Simulation summary

1. Tl3Ca2US6 (C2/m, #12): r2SCAN+rVV10 electron DOS mass mde 8.0 m₀, effective density of states at the conduction band edge at 300 K 5.7e+20 cm⁻³, separation between the lowest conduction band and the next one of the same spin 0.00 eV, hole density-of-states effective mass 23 m₀, effective DOS Nv (T = 300 K) 2.8e+21 cm⁻³, separation of the two highest valence bands in the VBM spin channel 0.17 eV
2. Rb2CuCoBr6 (P-1): r2SCAN+U+rVV10 electron DOS mass mde 3.8 m₀, effective density of states at the conduction band edge at 300 K 1.9e+20 cm⁻³, separation between the lowest conduction band and the next one of the same spin 3.26 eV, energy offset to the CBM of the other spin channel 1.53 eV, hole effective mass 0.96 m₀, hole density-of-states effective mass 1.0 m₀
3. CsTl2VCl6 (R-3): r2SCAN+U+rVV10 electron DOS mass mde 4.1 m₀, effective density of states at the conduction band edge at 300 K 2.1e+20 cm⁻³, separation between the lowest conduction band and the next one of the same spin 1.54 eV, energy offset to the CBM of the other spin channel 1.23 eV, hole effective mass 5.9 m₀, hole density-of-states effective mass 7.5 m₀
4. C16H17N (P21, #4): r2SCAN+rVV10 electron DOS mass mde 2.3 m₀, effective density of states at the conduction band edge at 300 K 9e+19 cm⁻³, energy difference between the first and second conduction bands 0.19 eV, hole effective mass 7.4 m₀, hole density-of-states effective mass 9.0 m₀, effective DOS Nv (T = 300 K) 6.7e+20 cm⁻³